Simulation summary

Sc3NiZn2 (P-3m1) was studied in PET-OMat-S (machine-learned potential), where its unit cell volume (6 atoms) equals 106.4 Å³.
YCoC (P42/mmc) was studied in DFT-PBEsol, where its unit cell volume equals 87.75 Å³ and its number of atoms in the cell equals 6.
HfNiZr (P4/mbm) was studied in DFT-PBE, where its unit cell volume equals 218.8 Å³, its number of formula units Z equals 4 and its volume per atom equals 18.23 Å³.
Within SevenNet-0 (machine-learned potential), HfNbO₆Sr₂ (P4/mmm) is found to have a unit cell volume of 139.7 Å³ and a number of formula units Z of 1.
CoFeNiPt (R3m) was studied in EAM (force field), where its unit cell volume (hexagonal axes) equals 143.9 Å³, its number of atoms in the cell equals 12 and its volume per atom equals 11.99 Å³.
ordered Ta₀.₅Nb₀.₅WSe₄ (Pm) was studied in DFT-r2SCAN, where its unit cell volume (12 atoms) equals 252.7 Å³ and its volume per atom equals 21.06 Å³.
Within r2SCAN+D3(BJ)-ATM, HfLa₂MgO₆ (R3̄) is found to have a unit cell volume (hexagonal axes, 30 atoms) of 389.2 Å³ and a volume per atom of 12.97 Å³.
As (Cmce) was studied in PBE+D3, where its unit cell volume (8 atoms) equals 187.2 Å³.